Calculated properties

crystal	space group	method	net magnetization [μB per atom]
Rh₃Mn₂As	P3̄m1	TM	1.6
NiSc2SnO6	R3	r2SCAN+U	0.0